DFT results

Formula & Space group & Method & Result \\
\hline
TaPd2 & I4/mmm & DFT-LDA & unit cell volume (6 atoms) 91.02 Å³ \\
pre-perovskite PbTiO3 & I4/m & MACE-MPA-0 (machine-learned potential) & cell volume (Z = 8) 616.4 Å³ \\
B$_2$Co$_2$Mg & I4/mmm, tetragonal & DFT-LDA & cell volume V 93.12 Å³; number of atoms in the cell 10 \\
C$_2$PSbY$_4$ & P$\bar{6}$m2, hexagonal & r2SCAN-L & cell volume 166.7 Å³; number of atoms in the cell 8 \\
Au$_3$Be$_4$Pd & Im$\bar{3}$m, cubic & DFT (r2SCAN) & unit-cell volume 198.1 Å³; number of atoms in the cell 16; volume per atom 12.38 Å³ \\
gallium nitride & - & DFT (r2SCAN) & cell volume V (Z = 2) 45.52 Å³ \\
MgCdBe2S4 & Pc & DFT (r2SCAN) & unit-cell volume 298.4 Å³; number of formula units Z 2 \\
Al$_3$Ba$_2$Pd$_2$ & C2/m, monoclinic & DFT (r2SCAN) & volume of the unit cell 342.0 Å³; number of formula units Z 2 \\